First-principles data

When K2Nb3SbO11 (space group P1) is calculated with r2SCAN, the cell volume (Z = 1) is 212.8 Å³.